Simulation summary

Ba(C2H2O4)(C2O4)·2H2O (C2/c) | r2SCAN+rVV10 | bulk over shear modulus 1.83 | longitudinal sound speed 4.59 km/s | transverse sound speed 2.58 km/s | mean sound speed 2.87 km/s | Debye temperature 398 K | minimum lattice thermal conductivity 1.2 W/(m K)
HfNb2WN4 (Pmm2) | r²SCAN | volume 11 Å³/atom
Ir7Pt (Fm-3m) | r²SCAN | interband ε2 (0.5 eV) 119 | interband ε2 (0.75 eV) 73 | interband ε2 (1 eV) 45 | interband ε2 (1.25 eV) 40 | interband ε2 (1.5 eV) 35 | interband ε2 (2 eV) 32
HfN in contact with GaSb(110) | r2SCAN with HSE06 band edges (remark: this method failed a lab check: a barrier's change between two contacts on one III–V crystal; this method failed a lab check: a barrier's change between two nitrides or other such compounds on Si or Ge) | electron barrier 0.62 eV | hole barrier -0.09 eV
Ti3TaNb2W3Al3 (Imm2), +2% biaxial strain in the (001) plane | PET-OMat-S+D3(BJ) (machine-learned potential) | lowest optical phonon at the zone centre (negative if imaginary) 57.94 cm⁻¹
VNiGe (Pnma), (100) surface, ending in V over Ni | r²SCAN | surface energy 2.1 J/m2
Au7Pd (Fm-3m), Pt_{Pd}, 1 out of 4 | GGA-PBEsol | substitution energy 0.4 eV
beta-CN2Sr, P_{N}, growth conditions most conducive to defect formation | r2SCAN with HSE06 band edges | formation energy with Fermi level at valence band top (charge +1) 0.78 eV | formation energy with Fermi level at valence band top (charge 0) 1.82 eV | formation energy with Fermi level at valence band top (charge -1) 6.34 eV | formation energy with Fermi level at valence band top (charge -2) 10.85 eV
AgCaSn3 (Cmmm) | r²SCAN | states at the Fermi level 0.30 per eV per atom
AlCo2Hf2Ir2Zn (P-4m2) | r²SCAN | formation energy -0.7 eV/atom
AlIn2N3 (Cmc21), V_{In} | HSE (remark: further charges may be stable) | transition level above valence band (+1/0) 1.17 eV | transition level below conduction band (+1/0) 0.89 eV | transition level above valence band (0/-1) 1.49 eV | transition level below conduction band (0/-1) 0.57 eV
NbSi2(0001)/K3As(0001) | r2SCAN+rVV10 | shortest distance across 2.52 Å | interface dipole 2.80 eV
LaBi(100)/WSe2(0001) | r2SCAN+rVV10 (remark: this method failed a lab check: work of separation) | work of separation 0.42 J/m²
NbO6VZn (Cm), uniaxial strain ε = +2% along [100] | HSE | theoretical band gap 4.0 eV
Pt3In on ZnO(0001) | r²SCAN | interface energy 0.83 J/m²
Cd2MgTe4Zn (I-4), Li_{Zn} | HSE | transition level above valence band (0/-1) 0.10 eV | transition level below conduction band (0/-1) 2.04 eV